compound & space group & theory & remark & result \\
\hline
K$_{2}$ZnSb(SH)S$_{3}$ & #2 & r²SCAN & - & mean Bader basin volume (K) 21.9 Å³; mean Bader basin volume (Zn) 13.3 Å³; mean Bader basin volume (Sb) 25.7 Å³; mean Bader basin volume (H) 7.4 Å³; mean Bader basin volume (S) 33.2 Å³ \\
Sn$_{4}$TeS$_{3}$ & #6 & r2SCAN+SOC & The undoped crystal's own electrons and holes change the coefficient by 10 μV/K or more up to 10¹⁸ per cm³ at 600 K and up to 10¹⁹ at 900 K, and the second set's often at heavier doping and lower temperature too. Those values hang on the gap, and on giving electrons and holes the same relaxation time. r2SCAN usually makes a gap too narrow. HSE06 gives these bands a gap of 0.66 eV & undoped Seebeck coefficient (300 K) 73 μV/K; undoped Seebeck coefficient (600 K) 50 μV/K \\